Within DFT-r2SCAN, Mg4HfPt5 [P4/mmm] is found to have an EFG asymmetry parameter η at the Hf site of 0.00.

Hf1 Pt9 Zn2 [P4/mmm, tetragonal] was studied in DFT-r2SCAN, where its EFG asymmetry parameter η at the Hf site equals 0.00, its EFG tensor eigenvalue V_zz for Zn equals 0.29 ×10²¹ V/m² and its EFG asymmetry parameter η at the Zn site equals 0.00.

Within DFT-r2SCAN, Ge1 In3 Sr4 [Pmm2, orthorhombic] is found to have an EFG asymmetry parameter η at the Ge site of 0.96.

Within DFT-r2SCAN, B1 Pt3 [Imm2, orthorhombic] is found to have an EFG asymmetry parameter η at the B site of 0.87, an absolute value of eQV_zz/h at the boron nucleus of 0.320 MHz and a max. NQR freq. (B) of 0.179 MHz.

Within DFT-r2SCAN, Al4 Ir5 Ta1 [P4/mmm, tetragonal] is found to have an EFG asymmetry parameter η at the Ta site of 0.00.

HgSnAs2 [I-42d] was studied in r²SCAN+rVV10, where its EFG asymmetry parameter η at the Sn site equals 0.00, its EFG tensor eigenvalue V_zz for As equals -10.4 ×10²¹ V/m², its EFG asymmetry parameter η at the As site equals 0.71, its absolute value of eQV_zz/h at the arsenic nucleus equals 78.1 MHz and its max. NQR freq. (As) equals 42.2 MHz.